DFT results

1. CuMnIn2Te4 [I-42m], at 300 K: r2SCAN+rVV10 median phonon mean free path for heat conduction 22 nm, median group speed of heat-conducting phonon modes 1.3 km s⁻¹, κ-weighted median phonon relaxation time 18 ps